Computed values

Q: What does DFT (PBEsol) give for B2 YAu (Pm-3m)?
A: The unit cell volume is 43.98 Å³, the number of atoms in the cell is 2 and the volume per atom is 21.99 Å³.

Task: estimate the rVV10 result for rhombohedral Ga$_4$Ir$_2$Sc (R-3m).
Answer: unit cell volume (hexagonal axes) 355.5 Å³ and number of formula units Z 3

Q: What does r2SCAN+U give for orthorhombic Cr$_3$BO$_6$ (Pnma)?
A: The unit cell volume is 368.0 Å³, the number of formula units Z is 4 and the volume per atom is 9.200 Å³.

Task: estimate the DFT (PBEsol) result for orthorhombic Ti$_2$ZrTaSi$_4$ (Pmmm).
Answer: unit cell volume 122.9 Å³ and number of atoms in the cell 8

Task: estimate the r2SCAN meta-GGA result for hexagonal Mn$_3$Li$_3$SiAs$_2$ (P-62m).
Answer: unit cell volume 141.2 Å³ and number of atoms in the cell 9

Task: estimate the GFN1-xTB (tight binding) result for Al4NAs3 (Amm2) (remark: doubtful: it relaxed to a cell whose proportions differ from the given one's by over 8%).
Answer: unit cell volume 292.1 Å³, number of atoms in the cell 16 and volume per atom 18.26 Å³

Task: estimate the DFT (PBEsol) result for tetragonal BeMn$_3$Si$_4$ (P4/mmm).
Answer: unit cell volume (Z = 1) 86.16 Å³

Task: estimate the r2SCAN+D4 result for CuBr (I4/m).
Answer: unit cell volume 323.8 Å³ and number of formula units Z 8

Q: What does r2SCAN meta-GGA give for monoclinic ordered ZnS$_{0.5}$Se$_{0.5}$ (Cm)?
A: The unit cell volume is 337.9 Å³ and the number of atoms in the cell is 16.

Q: What does PET-MAD-S 1.6 (machine-learned potential) give for tetragonal Ga$_4$InPSb$_4$ (I-4)?
A: The unit cell volume is 558.7 Å³ and the number of formula units Z is 2.

Task: estimate the DFT (PBE) result for diamond cubic Si.
Answer: unit cell volume (8 atoms) 163.6 Å³

Q: What does DFT (PBE) give for monoclinic Cd$_4$GeS$_6$ (Cc)?
A: The unit cell volume (44 atoms) is 1092 Å³.

Q: What does DFT (PBEsol) give for monoclinic CrNbB$_2$ (Pm)?
A: The unit cell volume (4 atoms) is 38.97 Å³.

Task: estimate the r2SCAN meta-GGA result for monoclinic Ru$_2$La$_2$Si (C2/c).
Answer: unit cell volume (Z = 4) 432.2 Å³ and volume per atom 21.61 Å³

Task: estimate the r2SCAN meta-GGA result for triclinic Ti$_{26}$Zr$_{27}$SrC$_{54}$ (P-1).
Answer: unit cell volume (Z = 1) 1270 Å³

Q: What does PBE+U give for trigonal ZnMgO$_2$ (P3m1)?
A: The unit cell volume is 47.76 Å³ and the number of formula units Z is 1.

Q: What does DFT (PBEsol) give for ilmenite-type MnGeO3 (R-3)?
A: The unit cell volume (hexagonal axes, 30 atoms) is 313.9 Å³ and the volume per atom is 10.46 Å³.

Q: What does r2SCAN meta-GGA give for monoclinic Zn$_5$Cu$_7$ (Cm)?
A: The unit cell volume is 295.7 Å³ and the number of atoms in the cell is 24.

Q: What does r2SCAN+U give for Li4Cu3Mn(PO4)4 (Pm)?
A: The unit cell volume (Z = 1) is 285.3 Å³.

Task: estimate the DFT-LDA result for Sn2AsSe (R-3m).
Answer: unit cell volume (hexagonal axes, 12 atoms) 288.3 Å³

Q: What does r2SCAN meta-GGA give for cinnabar HgTe?
A: The unit cell volume (6 atoms) is 196.6 Å³.

Q: What does PET-OMat-S (machine-learned potential) give for anatase-type ZrO$_2$?
A: The unit cell volume (Z = 4) is 175.1 Å³ and the volume per atom is 14.59 Å³.

Task: estimate the r2SCAN meta-GGA result for orthorhombic AgCu$_3$K$_3$Cs (Pmm2).
Answer: unit cell volume (Z = 1) 279.8 Å³ and volume per atom 34.97 Å³

Task: estimate the r2SCAN meta-GGA result for K2Ba2GaGe2 (Pmmn).
Answer: unit cell volume 1137 Å³ and number of atoms in the cell 28

Q: What does SevenNet-l3i5 (machine-learned potential) give for VNbO4 (I-4m2)?
A: The unit cell volume (Z = 2) is 154.8 Å³.

Task: estimate the r2SCAN meta-GGA result for Hf3Os2InBi (I4/mmm).
Answer: unit cell volume (Z = 4) 578.2 Å³ and volume per atom 20.65 Å³

Task: estimate the r2SCAN+rVV10 result for hexagonal Bi$_2$Sr$_3$Ba$_3$N$_2$ (P6$_3$/mmc).
Answer: unit cell volume 614.6 Å³, number of formula units Z 2 and volume per atom 30.73 Å³

Task: estimate the DFT (PBEsol) result for tetragonal AlAu$_4$ (I4/m).
Answer: unit cell volume (Z = 2) 165.3 Å³ and volume per atom 16.53 Å³

Task: estimate the HSE06 hybrid DFT result for tetragonal Ti$_2$Ca$_3$O$_7$ (I4/mmm).
Answer: unit cell volume 286.9 Å³ and number of formula units Z 2

Task: estimate the r2SCAN+rVV10 result for LiF (Fm-3m).
Answer: unit cell volume 62.75 Å³ and number of atoms in the cell 8

Q: What does r2SCAN meta-GGA give for UMn2Al10 (Cmcm)?
A: The unit cell volume is 835.1 Å³, the number of formula units Z is 4 and the volume per atom is 16.06 Å³.

Task: estimate the r2SCAN+rVV10 result for trigonal AuLu$_2$NaO$_4$ (P-3m1).
Answer: unit cell volume (Z = 1) 112.8 Å³